DFT results

formula & symmetry & case & theory & result \\
\hline
NaCaSbCl6 & P312 & - & DFT-r2SCAN & hole mass (harmonic mean over directions) 1.492 m_e \\
Nb2Si & Pnma & (100) surface, ending in half a plane of Si over Nb & DFT-r2SCAN & surface energy 2.69 J/m² \\
Au2 Pd7 Y3 & R$\bar{3}$m & - & DFT-r2SCAN & absorption of a small sphere in water (400 to 700 nm) 17 μm²/μm³; absorption of a small sphere in water (700 to 1350 nm) 4.5 μm²/μm³ \\
SiAs2Te4 & R-3m & electrons & HSE06 + SOC & Seebeck coefficient at 900 K (doping 1e+18 per cm³) -52 μV/K; Seebeck coefficient at 900 K (doping 1e+19 per cm³) -63 μV/K; Seebeck coefficient at 900 K (doping 1e+20 per cm³) -143 μV/K; Seebeck coefficient at 900 K (doping 1e+21 per cm³) -128 μV/K \\